Computed values

[r²SCAN+rVV10] BaBi2O6 (P-31m, trigonal): total magnetic moment = 0.00 μB per formula unit
[r2SCAN] Pr(OH)3 (praseodymium(III) hydroxide) (P63/m, hexagonal) (remark: 4f moments left out): total magnetic moment = 0.00 μB per formula unit
[PW91] CaTiCd4Sb4 (P2/m, monoclinic) (remark: another spin order may be lower): total magnetic moment = 1.79 μB per formula unit
[PBEsol] Ni3Cu (I4/mmm, tetragonal): total magnetic moment = 1.69 μB per formula unit
[r2SCAN] FeCo3Al2 (P-3m1, trigonal): total magnetic moment = 5.11 μB per formula unit
[r²SCAN+rVV10] BaIn2SiS6 (P1, triclinic): total magnetic moment = 0.00 μB per formula unit
[PBEsol] Nb3Tc2Ru2Zn2 (I4/mmm): total magnetic moment = 0.00 μB per formula unit
[r2SCAN] NiPt7 (Fm-3m, cubic): total magnetic moment = 0.00 μB per formula unit
[r2SCAN] EuY4S5 (R-3m, rhombohedral): total magnetic moment = 0.00 μB per formula unit
[Hartree-Fock] Ba2VO3H (Immm, orthorhombic): total magnetic moment = 0.00 μB per formula unit
[AM05] CuSeO4 (Cmcm) (remark: other calculations of this phase find no net moment): total magnetic moment = 1.00 μB per formula unit
[r2SCAN] CoRu2B (Pnma): total magnetic moment = 0.00 μB per formula unit
[PBEsol] CrTiSi2C4 (P3m1, trigonal) (remark: another spin order may be lower): total magnetic moment = 1.74 μB per formula unit
[r2SCAN] LuNiSi2 (Cmcm, orthorhombic): total magnetic moment = 0.00 μB per formula unit
[r²SCAN0] Be35MoO36 (P3m1, trigonal) (remark: the magnetic order is undecided): total magnetic moment = 4.00 μB per formula unit
[PBE] FeCo2H2 (P63/mmc, hexagonal): total magnetic moment = 4.97 μB per formula unit